chalcopyrite CuAlTe2, gap: HSE06, wavelength: 800, thickness: 500 by r²SCAN with independent particles and HSE06's gap, at 800 nm → refractive index n at 800 nm (below the direct band gap) 2.98, birefringence at 800 nm (if below the direct band gap) 0.007